First-principles data

[r²SCAN] double perovskite LiLa₂RuO₆, T/K = 300: third-order force as a percentage of the second-order force for classical thermal displacements = 16, percentage contribution of four-phonon processes to the scattering of heat-carrying phonons = 5, coherence contribution to lattice thermal conductivity in percent = 11